Computed values

Compound & Space group & Case & Method & Remark & Result \\
\hline
Co$_3$O$_6$Y & C2/m, No. 12 & conduction electrons & HSE06 + spin-orbit coupling & - & Seebeck coefficient at 600 K and a carrier concentration of 1e+18 cm⁻³ -772 μV K⁻¹; Seebeck coefficient at 600 K and a carrier concentration of 1e+19 cm⁻³ -574 μV K⁻¹; Seebeck coefficient at 600 K and a carrier concentration of 1e+20 cm⁻³ -377 μV K⁻¹; Seebeck coefficient at 600 K and a carrier concentration of 1e+21 cm⁻³ -191 μV K⁻¹ \\
Ag$_2$GeHgS$_2$Se$_2$ & Fmm2, No. 42 & conduction electrons & r²SCAN + spin-orbit coupling & The undoped crystal's own electrons and holes change the coefficient by 10 μV/K or more up to 10¹⁸ per cm³ at 600 K and up to 10¹⁹ at 900 K, and the second set's often at heavier doping and lower temperature too. Those values hang on the gap, and on giving electrons and holes the same relaxation time. r2SCAN usually makes a gap too narrow. HSE06 gives these bands a gap of 0.82 eV & Seebeck coefficient at 600 K and a carrier concentration of 1e+18 cm⁻³ -146 μV K⁻¹; Seebeck coefficient at 600 K and a carrier concentration of 1e+19 cm⁻³ -114 μV K⁻¹; Seebeck coefficient at 600 K and a carrier concentration of 1e+20 cm⁻³ -52 μV K⁻¹ \\